Calculated properties

According to PBEsol, orthorhombic Fe$_4$Co$_5$Pd (No. 65) has a volume of the unit cell of 229.2 Å³ and a number of atoms in the cell of 20.